r2SCAN+rVV10 run on Ga2Te3 [Cc] finished: total magnetic moment per formula unit = 0.00 μB
mTASK run on Co5Fe3Pd2 [P3m1, trigonal] (remark: another spin order may be lower) finished: total magnetic moment per formula unit = 19.30 μB
r2SCAN+rVV10 run on zinc-blende calcium telluride finished: total magnetic moment per formula unit = 0.00 μB
r2SCAN meta-GGA run on Ag5CsNi3 [P3, trigonal] (remark: the magnetic order is undecided) finished: total magnetic moment per formula unit = 2.28 μB